Simulation summary

crystal & symmetry & case & method & remark & result \\
\hline
Pd$_3$Ag$_2$ & R$\bar{3}$m, #166 & - & DFT-r2SCAN & - & K$_0$ 148 GPa \\
Y$_3$Hf$_3$CoTe$_2$ & P$\bar{6}$2m, #189 & - & DFT-r2SCAN & - & avg. Im ε$_{inter}$ for λ from 800 to 2500 nm 27 \\
YMgPt & Pnma & - & DFT-r2SCAN & - & width of the photon-energy range with hyperbolic dispersion 0.00 eV; avg. Im ε$_{inter}$ for λ from 800 to 2500 nm 41 \\
KMgPdCl$_6$ & C2, #5 & - & r²SCAN+rVV10 & - & formation energy relative to the convex hull 60 meV per atom; E$_{coh}$ 3.21 eV atom⁻¹; ρ 2.68 g cm⁻³ \\
MgZnTe2 & P-4m2 & Tb on Zn's site & r²SCAN+rVV10 with HSE06 band edges & further charges may be stable & zero-phonon line for hole capture in charge state 0 2.32 eV; Franck–Condon shift for hole capture at charge 0 0.13 eV; PL peak position for radiative hole capture by the 0 charge state 2.19 eV; full width at half maximum of the emission band at 300 K for hole capture at charge 0 0.19 eV \\
TbIr₃B₂ & P6/mmm & - & DFT-HSE06 & - & electrical conductivity per relaxation time σ/τ of the undoped material at 300 K 370 ×10¹⁸ per Ω m s; electrical conductivity per relaxation time σ/τ of the undoped material at 600 K 370 ×10¹⁸ per Ω m s; electrical conductivity per relaxation time σ/τ of the undoped material at 900 K 380 ×10¹⁸ per Ω m s \\
YIn2AlSe6 & C2/c & - & r²SCAN+rVV10 & - & formation energy per atom -1.1 eV atom⁻¹ \\
Co$_5$Zn$_3$ & Cmmm, #65 & - & DFT-r2SCAN & - & magnetic moment per atom 1.1 μ_B/atom \\
VSe$_2$H & R3m, #160 & two-dimensional crystal, thickness of 5 layers & vdW-DF3-opt1 & - & energy of cleavage 0.4 J m-2 \\
CaRh$_2$Zn$_2$B & P4/mmm, #123 & - & DFT-r2SCAN & - & DOS at the Fermi level 0.35 per eV per atom \\
Ca$_2$VIr$_3$ & P6$_3$/mmc, #194 & - & DFT-r2SCAN & - & volume 18 Å3/atom \\
AgIn2PSe2 & I-4m2 & O on P's site & r²SCAN+rVV10 with HSE06 band edges & further charges may be stable & no. of unpaired e⁻ (charge 0) 1 \\
Sr$_2$AgZnF$_8$ & P$\bar{1}$, #2 & - & DFT-r2SCAN & - & bulk-to-shear modulus ratio 1.93; longitudinal sound velocity 4.30 km s⁻¹; transverse elastic wave velocity v$_t$ 2.38 km s⁻¹; mean sound velocity v$_m$ 2.65 km s⁻¹; θ$_D$ 321 K; κ$_{min}$ 0.83 W/m-K \\
lanthanum oxybromide (LaOBr) & - & (101)-oriented film, ~14 Å thick, outermost La replaced by Bi & HSEsol & - & electron affinity 2.9 eV \\
Cu$_2$Fe$_3$Ti(PO$_4$)$_6$ & P1, #1 & - & r²SCAN+U & - & DOS at the Fermi level 0.12 per eV per atom \\
CsNaCd$_2$Sb$_2$ & P$\bar{3}$m1, #164 & - & vdW-DF3-opt2 & - & density of states within about 0.2 eV of the Fermi energy 0.068 states/eV per atom \\
CaYPuO$_6$ & P$\bar{3}$1c, #163 & - & DFT-r2SCAN & - & Pu magnetic moment 1.16 Bohr magnetons; O magnetic moment -0.06 Bohr magnetons \\
Sr$_2$Sc$_2$(B$_2$O$_5$)(BO$_3$)$_2$ & P$\bar{1}$, #2 & scandium-site magnesium & DFT-HSE06 & further charges may be stable & transition level ε(-/0) measured from the VBM 0.93 eV; transition level ε(-/0) measured down from the CBM 5.53 eV \\
Ba$_3$SiS$_5$ & Pnma, #62 & 300 K & r²SCAN+rVV10 & - & κ$_L$,a 1.1 W/m-K; phonon thermal conductivity along b 1.2 W/m-K; LTC along the c-axis 1.2 W/m-K \\
CuCd2GaSe4 & I-42m & holes & r²SCAN + SOC & The undoped crystal's own electrons and holes change the coefficient by 10 μV/K or more up to 10¹⁸ per cm³ at 600 K and up to 10¹⁹ at 900 K, and the second set's often at heavier doping and lower temperature too. Those values, of which some even have their sign reversed, hang on the gap, and on giving electrons and holes the same relaxation time. r2SCAN usually makes a gap too narrow. HSE06 gives these bands a gap of 1.29 eV & maximum power factor divided by relaxation time at 300 K 12 ×10¹⁰ W/(m K² s); maximum power factor divided by relaxation time at 600 K 34 ×10¹⁰ W/(m K² s); maximum power factor divided by relaxation time at 900 K 49 ×10¹⁰ W/(m K² s) \\
CaAg$_3$ & R$\bar{3}$m, #166 & - & DFT-r2SCAN & - & volume 21 Å3/atom \\
La$_3$Cu$_2$Si$_4$ & C2/m, #12 & - & DFT-r2SCAN & - & NN Cu–Si separation 2.34 Å; NN La–Si separation 3.08 Å \\
Sc$_5$Co(110) surface & C2/m, #12 & film thickness 12.4 Å & vdW-DF2 & doubtful: it includes the strain energy of another functional's geometry & surface energy γ 1.3 J m-2 \\
uranium borocarbide (UBC) & Cmcm, #63 & - & DFT-r2SCAN & - & magnetic moment per atom 0.0 μ_B/atom \\
CaPdN & P4$_2$/mmc, #131 & - & DFT-r2SCAN & - & average QTAIM charge of Ca 1.47 e; average QTAIM charge of Pd -0.10 e; average QTAIM charge of N -1.37 e \\
BaYCuTe$_3$ & Cmcm, #63 & copper-site iron & r²SCAN+rVV10 with HSE06 band edges & - & zero-phonon line for hole capture in charge state 0 0.58 eV; Franck–Condon shift for hole capture at charge 0 0.25 eV; mean energy of the phonons coupled to hole capture by a centre of charge 0 16 meV; lower limit on the Huang–Rhys factor for hole capture by a center of charge 0 15.6; classical NMP hole-capture barrier (initial charge state 0) 0.11 eV; PL peak position for radiative hole capture by the 0 charge state 0.33 eV \\
TaNb2P5 & Cmc21 & - & DFT (LDA) & doubtful: it includes the strain energy of another functional's geometry & formation energy per atom -0.4 eV atom⁻¹ \\
copper(I) tetracyanoborate (CuBC$_4$N$_4$) & P$\bar{4}$3m, #215 & - & DFT-r2SCAN & - & number of electrons in occupied 2p states per N atom 3.6; centre of gravity of the occupied N 2p states with respect to the top of the valence band -4.82 eV \\
InGa$_2$Al$_2$N$_5$ & Cm, #8 & - & DFT-r2SCAN & - & formation energy per atom -0.9 eV atom⁻¹ \\
Y2WO6 & P2/c & - & DFT-r2SCAN & - & second-order elastic constant C$_{44}$ 85.3 GPa; second-order elastic constant C$_{55}$ 89.1 GPa; second-order elastic constant C$_{66}$ 61.8 GPa; second-order elastic constant C$_{15}$ -6.9 GPa; second-order elastic constant C$_{25}$ -11.0 GPa; second-order elastic constant C$_{35}$ -25.7 GPa \\
PbFCl-type HoSF & - & 300 K & DFT-r2SCAN & - & frequency below which phonons contribute 50% of κ$_L$ in 100 nm grains 84 cm^-1; frequency below which phonons contribute 90% of κ$_L$ in 100 nm grains 254 cm^-1 \\
In$_3$Te$_2$(01$\bar{1}$2) surface & R$\bar{3}$m, #166 & - & r²SCAN+rVV10 & - & work function 4.3 eV \\